DFT results

Calculations on NiCo2SiO4 in Cm, #8 with r2SCAN+U yield an electron effective mass of 0.54 electron masses.
With r2SCAN+U, we obtain for CaCrP2O7 in P-1, #2 an electron effective mass of 2.50 electron masses.